First-principles data

With PET-MAD-S 1.6 (machine-learned potential), we obtain for cubic CsBaHgBi in F-43m a volume of the conventional unit cell (Z = 4) of 672.7 Å³ and a volume per atom of 42.05 Å³.

Calculations on tetragonal Ca2Au3Ga4Al in P-4m2 with r2SCAN yield a volume of the conventional unit cell of 198.7 Å³ and a number of formula units Z of 1.

With r2SCAN+D3(BJ)-ATM, we obtain for BaHfSb2O8 in P-3m1 a volume of the conventional unit cell (12 atoms) of 212.4 Å³.

With r2SCAN+rVV10, we obtain for orthorhombic lithium gallium selenide in Pmc21 a volume of the conventional unit cell of 183.4 Å³ and a number of formula units Z of 2.

Calculations on monoclinic Mg10Sb2Te7 in C2 with r2SCAN+rVV10 yield a volume of the conventional unit cell of 2469 Å³ and a number of formula units Z of 4.

With r2SCAN+rVV10, we obtain for orthorhombic ZnIrSbS2 in Pca21 a volume of the conventional unit cell of 372.2 Å³ and a number of formula units Z of 4.

Calculations on orthorhombic Hg8SeTe7 in Fmm2 with r2SCAN (remark: doubtful) yield a volume of the conventional unit cell of 2226 Å³ and a number of formula units Z of 4.

Calculations on Ti2TeSe3 in Pm with r2SCAN+rVV10 yield a volume of the conventional unit cell of 141.4 Å³, a number of atoms in the cell of 6 and a volume per atom of 23.57 Å³.

With rigid-ion Morse (force field), we obtain for NiAs-type barium oxide a volume of the conventional unit cell (4 atoms) of 83.57 Å³.

Calculations on cubic titanium orthosilicate in F-43m with PW91 yield a volume of the conventional unit cell (Z = 4) of 504.8 Å³.

With SOGGA11, we obtain for Ag4In3 in I4/mmm a volume of the conventional unit cell of 302.0 Å³ and a number of formula units Z of 2.

Calculations on monoclinic sodium triniobate in P21/m with r2SCANh yield a volume of the conventional unit cell of 362.2 Å³ and a number of formula units Z of 2.

Calculations on cubic silver in Fm-3m with PBE yield a volume of the conventional unit cell of 72.02 Å³, a number of atoms in the cell of 4 and a volume per atom of 18.00 Å³.

Calculations on tetragonal Hg2Nb4O5 in P4/mmm with r2SCAN yield a volume of the conventional unit cell (Z = 1) of 172.7 Å³.

With SCAN, we obtain for TlBiF4 in P4/mmm a volume of the conventional unit cell of 104.6 Å³ and a number of formula units Z of 1.

With r2SCAN, we obtain for orthorhombic V3B4 in Immm a volume of the conventional unit cell of 118.3 Å³ and a number of atoms in the cell of 14.

With r2SCAN+rVV10, we obtain for triclinic (CNS3Br)(AsF6) in P-1 a volume of the conventional unit cell of 433.4 Å³ and a number of atoms in the cell of 26.

With r2SCAN+rVV10, we obtain for InSiTe3 in P-31m a volume of the conventional unit cell of 312.8 Å³, a number of atoms in the cell of 10 and a volume per atom of 31.28 Å³.

Calculations on YBO3 in Cmcm with r2SCAN yield a volume of the conventional unit cell (60 atoms) of 654.0 Å³ and a volume per atom of 10.90 Å³.

With r2SCAN+rVV10, we obtain for Ga4SnSb2Te in I-42m a volume of the conventional unit cell (Z = 2) of 464.2 Å³.

Calculations on CuSbS3 in C2/m with LDA yield a volume of the conventional unit cell of 415.9 Å³ and a number of atoms in the cell of 20.

Calculations on monoclinic K2Sc2NpS6 in C2/m with r2SCAN+rVV10 yield a volume of the conventional unit cell (22 atoms) of 564.3 Å³ and a volume per atom of 25.65 Å³.

Calculations on Lu2NbVO8 in I-4 with PBEsol yield a volume of the conventional unit cell (Z = 2) of 277.0 Å³ and a volume per atom of 11.54 Å³.

Calculations on triclinic Mg6FeCoC8 in P-1 with r2SCAN yield a volume of the conventional unit cell of 186.0 Å³ and a number of formula units Z of 1.